Task: estimate the SevenNet-0 (machine-learned potential) result for Cu2GaO4Sc in #164.
Answer: volume of the conventional unit cell 97.94 Å³, number of formula units Z 1 and volume per atom 12.24 Å³

Task: estimate the r2SCAN result for Co5Te8 in #164.
Answer: volume of the conventional unit cell 281.1 Å³ and number of formula units Z 1